First-principles data

With HSE06, we obtain for Ba3Mg4La(110) surface [No. 123] (8.8 Å thin film) a mean density of states in a window of roughly ±0.2 eV centred on E_F of 1.077 states/eV per atom. Calculations on electrons in ZrCl4 [P2/c] with r2SCAN + spin-orbit coupling yield a Seebeck coefficient α for a doping density of 1e+18/cm³ at 300 K of -734 uV/K, a Seebeck coefficient α for a doping density of 1e+19/cm³ at 300 K of -535 uV/K, a Seebeck coefficient α for a doping density of 1e+20/cm³ at 300 K of -339 uV/K and a Seebeck coefficient α for a doping density of 1e+21/cm³ at 300 K of -154 uV/K. With r2SCAN, we obtain for Sc3HfRh2 [No. 26] a R at λ = 450 nm of 47 %, a R at λ = 550 nm of 48 %, a R at λ = 633 nm of 50 % and a R at λ = 650 nm of 51 %. With r2SCAN, we obtain for Hf3Pt2CuInSn2(031) surface [No. 44] a specific surface energy of 1.71 J m⁻². With r2SCAN+rVV10, we obtain for BaInN [C2/m] a mean Bader effective charge Q_B of Ba of 1.29 e, a mean Bader effective charge Q_B of In of -0.59 e and a mean Bader effective charge Q_B of N of -0.70 e. Calculations on BaGa [No. 62] with r2SCAN yield a wavelength of the dip in reflectivity of 720 nm and a reflectance at the dip of 45 %. With r2SCAN, we obtain for Zr2Ag [I4/mmm] a DOS at E_F of 0.53 per eV per atom. With r2SCAN, we obtain for ordered Sn0.5Si6.5C [No. 111] a compression modulus of 106 GPa. Calculations on KMnPuTe3 [P21/m] with r2SCAN+rVV10 yield a μ_0M_s of 0.28 T. With r2SCAN + spin-orbit coupling, we obtain for electrons in YCuMgTe3 [No. 11] (remark: The undoped crystal's own electrons and holes change the coefficient by 10 μV/K or more up to 10¹⁸ per cm³ at 600 K and up to 10¹⁹ at 900 K, and the second set's often at heavier doping and lower temperature too. Those values hang on the gap, and on giving electrons and holes the same relaxation time. r2SCAN usually makes a gap too narrow. HSE06 gives these bands a gap of 0.88 eV) a maximum PF/τ at 300 K of 4.2 ×10¹⁰ W/(m K² s), a maximum PF/τ at 600 K of 12 ×10¹⁰ W/(m K² s) and a maximum PF/τ at 900 K of 22 ×10¹⁰ W/(m K² s). With r2SCAN, we obtain for a (001)-oriented surface of diiron nickel tetraoxide (NiFe2O4) [No. 122] (remark: may be polar) a specific surface energy of 1.56 J m⁻². Calculations on La5Ru2Bi [I4/mcm] with r2SCAN yield a R at λ = 450 nm of 47 %, a R at λ = 550 nm of 51 %, a R at λ = 633 nm of 50 % and a R at λ = 650 nm of 50 %.